DFT results

Y3Mg3PdAg2 intermetallic [#189]
functional: DFT-r2SCAN
Y 4d contribution to N(EF) in states per eV per Y atom: 1.68
Pd 4d contribution to N(EF) in states per eV per Pd atom: 0.21
Ag 4d contribution to N(EF) in states per eV per Ag atom: 0.058

SrCu2SeS [#63]
functional: DFT-r2SCAN
Sr 4d contribution to N(EF) in states per eV per Sr atom: 0.001
Cu 3d contribution to N(EF) in states per eV per Cu atom: 0.011
Se 4p contribution to N(EF) in states per eV per Se atom: 0.023
S 3p contribution to N(EF) in states per eV per S atom: 0.004

Pd7SnSb2Te2 [I4/mmm]
functional: DFT-r2SCAN
Pd 4d contribution to N(EF) in states per eV per Pd atom: 0.22
Sn 5s contribution to N(EF) in states per eV per Sn atom: 0.032
Sn 5p contribution to N(EF) in states per eV per Sn atom: 0.29
Sb 5s contribution to N(EF) in states per eV per Sb atom: 0.049
Sb 5p contribution to N(EF) in states per eV per Sb atom: 0.39
Te 5s contribution to N(EF) in states per eV per Te atom: 0.022

TiNi14Al intermetallic [#123]
functional: DFT-r2SCAN
Ti 3d contribution to N(EF) in states per eV per Ti atom: 0.41
Ni 3d contribution to N(EF) in states per eV per Ni atom: 1.11
Al 3p contribution to N(EF) in states per eV per Al atom: 0.19

YCu4 intermetallic [#139]
functional: DFT-r2SCAN
Y 4d contribution to N(EF) in states per eV per Y atom: 0.79
Cu 3d contribution to N(EF) in states per eV per Cu atom: 0.089

Co3Al intermetallic [#63]
functional: DFT-r2SCAN
Co 3d contribution to N(EF) in states per eV per Co atom: 0.76
Al 3p contribution to N(EF) in states per eV per Al atom: 0.21

strontium cobalt ruthenium silicide Sr2CoRu3Si4 [#115]
functional: DFT-r2SCAN
Sr 4d contribution to N(EF) in states per eV per Sr atom: 0.52
Co 3d contribution to N(EF) in states per eV per Co atom: 0.60
Ru 4d contribution to N(EF) in states per eV per Ru atom: 0.70
Si 3p contribution to N(EF) in states per eV per Si atom: 0.31

Sc2Au4Zn5 intermetallic [#69]
functional: DFT-r2SCAN
Sc 3d contribution to N(EF) in states per eV per Sc atom: 0.75
Au 5d contribution to N(EF) in states per eV per Au atom: 0.038
Zn 3d contribution to N(EF) in states per eV per Zn atom: 0.004

Zr4AlC2P [P-6m2]
functional: DFT-r2SCAN
Zr 4d contribution to N(EF) in states per eV per Zr atom: 0.61
Al 3p contribution to N(EF) in states per eV per Al atom: 0.21
C 2p contribution to N(EF) in states per eV per C atom: 0.070
P 3p contribution to N(EF) in states per eV per P atom: 0.21

potassium strontium rhenium hydride KSrReH9 [#62]
functional: DFT-r2SCAN
Sr 4d contribution to N(EF) in states per eV per Sr atom: 0.52
Re 5d contribution to N(EF) in states per eV per Re atom: 0.50
H 1s contribution to N(EF) in states per eV per H atom: 0.033

thorium nickel arsenide ThNiAs [#109]
functional: DFT-r2SCAN
Th 6d contribution to N(EF) in states per eV per Th atom: 1.04
Th 5f contribution to N(EF) in states per eV per Th atom: 0.20
Ni 3d contribution to N(EF) in states per eV per Ni atom: 0.42
As 4s contribution to N(EF) in states per eV per As atom: 0.014
As 4p contribution to N(EF) in states per eV per As atom: 0.11

magnesium platinum zinc germanide MgPt4Zn2Ge [#123]
functional: DFT-r2SCAN
Pt 5d contribution to N(EF) in states per eV per Pt atom: 0.20
Zn 3d contribution to N(EF) in states per eV per Zn atom: 0.006
Ge 4s contribution to N(EF) in states per eV per Ge atom: 0.074
Ge 4p contribution to N(EF) in states per eV per Ge atom: 0.35

CaAu12 [I4/mmm]
functional: DFT-r2SCAN
Ca 3d contribution to N(EF) in states per eV per Ca atom: 0.20
Au 5d contribution to N(EF) in states per eV per Au atom: 0.071

zirconium titanium palladium arsenide ZrTi2Pd4As4 [#6]
functional: DFT-r2SCAN
Zr 4d contribution to N(EF) in states per eV per Zr atom: 0.17
Ti 3d contribution to N(EF) in states per eV per Ti atom: 0.43
Pd 4d contribution to N(EF) in states per eV per Pd atom: 0.077
As 4s contribution to N(EF) in states per eV per As atom: 0.004
As 4p contribution to N(EF) in states per eV per As atom: 0.075

calcium nickel phosphide CaNi5P2 [#71]
functional: DFT-r2SCAN
Ca 3d contribution to N(EF) in states per eV per Ca atom: 0.22
Ni 3d contribution to N(EF) in states per eV per Ni atom: 0.71
P 3p contribution to N(EF) in states per eV per P atom: 0.41

SrZr2Pt2 intermetallic [#139]
functional: DFT-r2SCAN
Sr 4d contribution to N(EF) in states per eV per Sr atom: 0.54
Zr 4d contribution to N(EF) in states per eV per Zr atom: 0.59
Pt 5d contribution to N(EF) in states per eV per Pt atom: 0.11